First-principles data

Task: estimate the r2SCAN + SOC result for CB electrons in monoclinic BaS₄O₁₃ [C2/c, monoclinic].
Answer: Seebeck coefficient at 300 K (doping 1e+18 per cm³) -469 μV/K, Seebeck coefficient at 300 K (doping 1e+19 per cm³) -275 μV/K, Seebeck coefficient at 300 K (doping 1e+20 per cm³) -108 μV/K and Seebeck coefficient at 300 K (doping 1e+21 per cm³) -19 μV/K

Q: What does HSE06 give for SrMoF6 [C2/m] (+0.75% biaxial strain in the (100) plane)?
A: The net magnetic moment is 0.25 μB per atom.

Task: estimate the PET-OMat-S (machine-learned potential) result for Ga7N2P2As3 [R3m].
Answer: lowest optical phonon at the zone centre (negative if imaginary) 36.57 cm⁻¹

Task: estimate the r2SCAN result for rhombohedral Al₇Au₃Ho [R3̄c, rhombohedral].
Answer: absorption of a small sphere in water (400 to 700 nm) 9.7 μm²/μm³ and absorption of a small sphere in water (700 to 1350 nm) 3.4 μm²/μm³

Q: What does r2SCAN give for rhombohedral InAuBa₆ [R3̄, rhombohedral]?
A: The electrons per atom (filled shells, Ba 5p) is 6.0, the band centre from the valence band top (filled shells, Ba 5p) is -14.74 eV, the electrons per atom (filled shells, Au 5d) is 9.8, the band centre from the valence band top (filled shells, Au 5d) is -4.85 eV, the electrons per atom (filled shells, In 5s) is 1.8 and the band centre from the valence band top (filled shells, In 5s) is -5.07 eV.

Q: What does r2SCAN give for GdCuO2 [P63/mmc]?
A: The energy above hull is 21 meV/atom, the cohesive energy is 5.90 eV/atom and the density is 6.56 g/cm³.

Task: estimate the r2SCAN result for monoclinic BeLuRbF₆ [P2₁/m, monoclinic].
Answer: mean Bader basin volume (Rb) 23.7 Å³, mean Bader basin volume (Lu) 11.1 Å³, mean Bader basin volume (Be) 1.3 Å³ and mean Bader basin volume (F) 13.9 Å³

Q: What does r2SCAN give for the 119Sn Mössbauer spectrum of Li2MnSnCl6 [R3]?
A: The isomer shift against CaSnO3 or SnO2 (Sn) is 4.39 mm/s, the quadrupole splitting (Sn) is -0.12 mm/s, the field gradient Vzz (Sn) is 1.45 ×10²¹ V/m² and the field gradient's asymmetry (Sn) is 0.03.